Computed values

When tetragonal CaScTiPt2 (space group I-4m2) is calculated with r2SCAN meta-GGA, the occupation n_3d per Sc atom is 1.9, the centroid of the occupied Sc 3d PDOS (E_F = 0) is -2.44 eV, the occupation n_3d per Ti atom is 2.9, the centroid of the occupied Ti 3d PDOS (E_F = 0) is -1.91 eV, the occupation n_5d per Pt atom is 9.0 and the centroid of the occupied Pt 5d PDOS (E_F = 0) is -3.99 eV.
When Pr3Sn (space group Pm-3m) is calculated with r2SCAN meta-GGA, the ε_2^inter(3 eV) is 9.5 and the ε_2^inter(5 eV) is 9.2.
When orthorhombic WTe2 (600 K) is calculated with r2SCAN+rVV10, the median phonon mean free path for heat conduction is 33 nm, the median speed of heat-carrying phonons is 2.0 km/s and the median phonon lifetime (heat-carrying modes) is 12 ps.
We ran r2SCAN meta-GGA on tetragonal Ca2Pt3Ga4Ge (space group P-4m2) and found that its ⟨q_Bader⟩(Ca) is 1.45 e, its ⟨q_Bader⟩(Pt) is -1.41 e, its ⟨q_Bader⟩(Ga) is 0.40 e and its ⟨q_Bader⟩(Ge) is -0.30 e.
We ran PBEsol+D3 on tetragonal RbNaTe (space group P4/nmm) (remark: without LO-TO splitting) and found that its maximum zone-center phonon frequency (no LO-TO splitting) is 181 cm⁻¹.
We ran HSE06+BSE on tetragonal Na2AlH5 (space group P4/mmm) ((110)-plane biaxial strain: +3.6%) and found that its lowest direct exciton binding energy is 0.722 eV.
We ran r2SCAN + spin-orbit coupling on holes in GaS (space group P-6m2) and found that its Seebeck coefficient (1e+18 cm⁻³ doping, 900 K) is 618 uV/K, its Seebeck coefficient (1e+19 cm⁻³ doping, 900 K) is 420 uV/K and its Seebeck coefficient (1e+20 cm⁻³ doping, 900 K) is 224 uV/K.
When trigonal Cu2FeAlO4 (space group P-3m1) is calculated with r2SCAN+U shifted to the HSE06 gap, the calculated absorption threshold measured from the band-gap energy is 0.16 eV, the direct absorption onset at α = 10 μm⁻¹ is 2.11 eV, the direct-transition absorption coefficient α(589 nm) is 9.8 per μm and the ideal PCE at 0.5 μm absorber thickness (direct transitions only) is 22.2 %.